## SrAgSi (I-4m2)
DFT (r2SCAN) results
bulk modulus: 54 GPa

## Sc₄As₃Se (Cmmm)
hybrid DFT (HSE06) results
bulk modulus: 93 GPa